DFT results

Calculations on orthorhombic ordered GaP₀.₇₅As₀.₂₅ (space group #38) with GFN1-xTB (tight binding) yield a unit-cell volume of 365.3 Å³ and a number of atoms in the cell of 16.
Calculations on rhombohedral CSi₇ (space group #160) with SevenNet-0 (machine-learned potential) yield a unit-cell volume (hexagonal axes, 24 atoms) of 421.0 Å³.
With DFT (r2SCAN), we obtain for LiBa3RuNb4O15 (space group Cm) a unit cell volume of 634.6 Å³, a number of formula units Z of 2 and a volume per atom of 13.22 Å³.
With r2SCAN+D3(BJ), we obtain for tetragonal AuH₄WNS₄ (space group #82) a unit cell volume of 357.6 Å³ and a number of atoms in the cell of 22.
With DFT (LDA), we obtain for Cd3SnSeTe3 (space group R3m) a unit-cell volume (hexagonal axes, Z = 3) of 619.0 Å³.
Calculations on monoclinic V₂WO₈ (space group #5) with DFT (r2SCAN) yield a unit-cell volume of 275.7 Å³ and a number of atoms in the cell of 22.
With DFT-PBEsol, we obtain for cubic CuZnH₃ (space group #221) a unit-cell volume (Z = 1) of 41.10 Å³ and a volume per atom of 8.220 Å³.
Calculations on hexagonal TaWInC (space group #187) with rev-vdW-DF2 yield a conventional cell volume (Z = 2) of 121.2 Å³.
With r2SCAN+D3, we obtain for orthorhombic lithium caesium sulphate (CsLiSO₄) (space group #62) a cell volume of 441.3 Å³, a number of formula units Z of 4 and a volume per atom of 15.76 Å³.
Calculations on monoclinic ordered CdTe₀.₂₅Se₀.₂₅S₀.₅ (space group #8) with Stillinger-Weber (force field) yield a conventional cell volume (16 atoms) of 442.5 Å³.
Calculations on tetragonal ordered HfIn₀.₅Al₀.₅ (space group #119) with SCAN yield a conventional cell volume of 159.3 Å³ and a number of atoms in the cell of 8.
With DFT (r2SCAN), we obtain for TaNiAs2 (space group Pnma) a volume of the conventional unit cell of 245.8 Å³ and a number of atoms in the cell of 16.
With r2SCAN+rVV10, we obtain for orthorhombic LuAlTa₂O₈ (space group #65) a volume of the unit cell (Z = 2) of 274.1 Å³.
Calculations on orthorhombic SrIr₅Ge₃ (space group #62) with DFT (r2SCAN) yield a volume of the conventional unit cell of 594.0 Å³ and a number of formula units Z of 4.
Calculations on tetragonal ZrHg₃GeTe (space group #129) with DFT (r2SCAN) yield a unit cell volume (12 atoms) of 305.3 Å³.
Calculations on NaLiS2 (space group P3m1) with DFT-PBEsol yield a unit cell volume of 305.4 Å³ and a number of atoms in the cell of 16.